Calculated properties

We ran r²SCAN+rVV10 with HSE06 band edges on N_Se in CdSe (space group P6_3mc) (Wyckoff position 2b at (1/3, 2/3, 0.44), growth conditions that minimize the defect formation energy) and found that its defect formation energy of the -1 charge state for E_F at the valence band edge is 3.75 eV. We ran r²SCAN with HSE06 band edges on C_O in BaZnTe2O7 (space group Ama2) (4b (0.25 0.48 0.97), allowed μ_i giving the lowest defect E_form) (remark: further charges may be stable) and found that its energy of defect formation with the Fermi level at the gap centre is 5.08 eV. When PdSnS3 (space group C2/m) is calculated with HSE06 with spin–orbit coupling, the intrinsic conductivity normalised by the relaxation time τ at 900 K is 3e-05 ×10¹⁸ per Ω m s. We ran r²SCAN+rVV10 on Rb2NaTlCl6 (space group P21/c) and found that its magnitude of C_Q(Na) is 0.223 MHz, its highest nuclear quadrupole resonance frequency of sodium is 0.119 MHz, its principal EFG component V_zz at the Tl site is 0.99 ×10²¹ V/m² and its EFG asymmetry parameter η at the Tl site is 0.52.